| crystal | symmetry | method | unit cell volume (16 atoms) [Å³] | volume per atom [Å³] |
|---|---|---|---|---|
| orthorhombic RbKAuAs | No. 40 | r2SCAN meta-GGA | 501.0 | 31.31 |